{"compound": "VPtO4", "space_group": "#109", "system": "at 600 kelvin", "method": "r2SCAN", "median free path (heat carriers) [nm]": 32, "median speed (heat carriers) [km/s]": 3.6, "median lifetime (heat carriers) [ps]": 7.2}